cubic Cr4Cu3LaO12 [Im-3] was studied in r2SCAN, where its unit cell volume equals 389.2 Å³ and its number of formula units Z equals 2. Within WC, B2 HfCo [Pm-3m] (remark: not the ground state) is found to have a unit cell volume (Z = 1) of 29.93 Å³. orthorhombic In2CuKSe4 [Cmcm] was studied in r2SCAN+rVV10, where its unit cell volume equals 779.8 Å³, its number of formula units Z equals 4 and its volume per atom equals 24.37 Å³. Within PBE+D3(BJ), tetragonal Te [P4/mmm] is found to have a unit cell volume of 31.29 Å³ and a number of atoms in the cell of 1. rhombohedral GaInSeTe [R3m] was studied in LDA, where its unit cell volume (hexagonal axes) equals 345.8 Å³ and its number of atoms in the cell equals 12. rhombohedral In2Au2Ni3 [R-3m] was studied in MACE-MPA-0 (machine-learned potential), where its unit cell volume (hexagonal axes, 21 atoms) equals 341.3 Å³. Within r2SCAN+rVV10, trigonal In2Zr4C3 [P-3m1] is found to have a unit cell volume of 150.1 Å³ and a number of atoms in the cell of 9. Within PBE, half-Heusler CoNbSb is found to have a unit cell volume of 213.1 Å³ and a number of formula units Z of 4.